DFT results

| compound | symmetry | functional | remark | result |
|---|---|---|---|---|
| AgTi2VSe6 | P312 | r2SCAN+rVV10 | the magnetic order is undecided | magnetic moment per formula unit 0.00 μB |
| Y4MgMn3O12 | P-1 | r2SCAN+U | - | total spin moment 11.0 μB per formula unit |